When ilmenite NiTiO3 [R-3] is calculated with PET-OMat-S (machine-learned potential) (remark: not the ground state), the unit cell volume (hexagonal axes) is 311.2 Å³ and the number of atoms in the cell is 30.
We ran PET-OMat-S (machine-learned potential) on NaTl-type LiZn [#227] and found that its unit-cell volume is 233.3 Å³, its number of formula units Z is 8 and its volume per atom is 14.58 Å³.
We ran PET-OMat-S (machine-learned potential) on rhombohedral CuZnSe2 [#160] and found that its conventional cell volume (hexagonal axes, 12 atoms) is 265.4 Å³.
We ran PBEsol on hexagonal YPd2Sb [#194] and found that its unit cell volume is 157.0 Å³ and its number of atoms in the cell is 8.
When Y2ScGaN [P4/mmm] is calculated with r2SCAN, the volume of the conventional unit cell (5 atoms) is 98.78 Å³.
When monoclinic LiBaLaWO6 [#7] is calculated with HSE06, the unit cell volume is 263.0 Å³, the number of formula units Z is 2 and the volume per atom is 13.15 Å³.
We ran HSE06 on orthorhombic TaWMo4 [#65] and found that its unit cell volume is 190.1 Å³ and its number of formula units Z is 2.
When tetragonal ordered Cd0.5Hg0.5Te [#122] is calculated with HSE06, the unit cell volume (16 atoms) is 565.8 Å³.
We ran r2SCAN+rVV10 on monoclinic ZnBe2Te3 [#9] and found that its unit cell volume is 580.3 Å³, its number of atoms in the cell is 24 and its volume per atom is 24.18 Å³.
We ran PBE on CsPt2Ge2 [I4/mmm] and found that its cell volume V is 282.5 Å³ and its number of formula units Z is 2.
When tetragonal Fe2Co [#139] is calculated with MACE-MPA-0 (machine-learned potential), the unit cell volume (Z = 2) is 70.28 Å³.
We ran B3LYP on monoclinic CdHg4Se3Te2 [#8] and found that its conventional cell volume (20 atoms) is 673.2 Å³.
We ran r2SCAN+rVV10 on BaPb2Se3 [Immm] and found that its volume of the conventional unit cell (12 atoms) is 375.6 Å³.
We ran r2SCAN on Ni3RhB2 [C2/m] and found that its volume of the conventional unit cell (Z = 4) is 241.0 Å³ and its volume per atom is 10.04 Å³.
We ran PBEsol on HfZrO4 [P21/c] and found that its volume of the unit cell is 151.1 Å³ and its number of atoms in the cell is 12.
When trigonal Hf3Ti3CN2 [#157] is calculated with r2SCAN, the cell volume V is 128.4 Å³ and the number of formula units Z is 1.